Computed values

Q: What does r²SCAN give for Hf3TiSe8 (space group C2/m)?
A: The mean Se-site bond distance (CN = 3) is 2.633 Å.